| Crystal | Space group | Theory | Formation energy with respect to competing phases [meV/atom] |
|---|---|---|---|
| ordered Cs0.5Rb0.5AgNO3F | No. 187 | r²SCAN | 36 |
| K8Tl3Ta2O6F9 | I4mm | r²SCAN | 27 |